Crystal & Space group & Method & Unit cell volume (Z = 2) [Å³] \\
\hline
TmZnSn$_2$ & #129 & DFT-r2SCAN & 180.2 \\